Q: What does r²SCAN give for cubic Be₂PtNi (space group Fm3̄m, No. 225)?
A: The unit cell volume is 161.0 Å³ and the number of formula units Z is 4.

Q: What does Tersoff (force field) give for trigonal GeSi₂ (space group P3̄m1, No. 164)?
A: The conventional cell volume is 125.1 Å³, the number of formula units Z is 2 and the volume per atom is 20.85 Å³.

Q: What does r²SCAN give for trigonal CuTe (space group P3̄m1, No. 164)?
A: The cell volume (Z = 6) is 296.4 Å³.

Task: estimate the MACE-MPA-0+D3(BJ) (machine-learned potential) result for Y2O3 (space group R-3c).
Answer: unit cell volume (hexagonal axes, 30 atoms) 440.1 Å³ and volume per atom 14.67 Å³

Task: estimate the r2SCAN+U result for monoclinic VSi₂O₆ (space group C2/c, No. 15).
Answer: conventional cell volume (Z = 4) 409.0 Å³ and volume per atom 11.36 Å³

Q: What does GGA-PBEsol give for trigonal GeTe₂ (space group P3̄m1, No. 164)?
A: The volume of the unit cell is 80.13 Å³, the number of atoms in the cell is 3 and the volume per atom is 26.71 Å³.

Task: estimate the vdW-DF2 result for YRh2Al2 (space group Fmmm).
Answer: volume of the unit cell (Z = 4) 380.6 Å³ and volume per atom 19.03 Å³

Q: What does rVV10 give for rhombohedral VS₂ (space group R3m, No. 160)?
A: The cell volume (hexagonal axes) is 160.1 Å³, the number of atoms in the cell is 9 and the volume per atom is 17.79 Å³.